Calculated properties

DFT-r2SCAN predicts that P1 Pt1 Th1 [P-6m2] has a formation energy of -1.49 eV per atom.
r²SCAN+rVV10 gives I1 Sb1 Sr2 [P6_3/mmc] a formation energy of -1.48 eV per atom.
HSE06+D3 predicts that Be1 Br1 I1 [Cmc2_1] has a formation energy of -0.85 eV per atom.
DFT-PBE gives As2 Nd5 Te1 [I4/mcm] a formation energy of -1.05 eV per atom.
DFT-r2SCAN predicts that caesium lithium tungstate [P6_3] (spin polarization neglected) has a formation energy of -2.42 eV per atom.
SCAN gives ordered Sc0.5Al0.5N [P4/nmm] (remark: doubtful: it includes the strain energy of another functional's geometry) a formation energy of -1.76 eV per atom.
DFT-PBEsol predicts that ilmenite-type sodium bismuthate(V) has a formation energy of -1.21 eV per atom.
DFT-r2SCAN gives KFeS2 [C2] a formation energy of -0.92 eV per atom.
DFT-PBE predicts that Ni3 Sm2 Zn1 [R-3m] has a formation energy of -0.32 eV per atom.
DFT-r2SCAN predicts that Na2CdO2 [P212121] has a formation energy of -1.33 eV per atom.
DFT-PBEsol predicts that Ba1 Ca2 Sb2 [P-3m1] has a formation energy of -1.06 eV per atom.
r²SCAN+rVV10 gives B2 N1 Ti2 [R-3m] a formation energy of -1.42 eV per atom.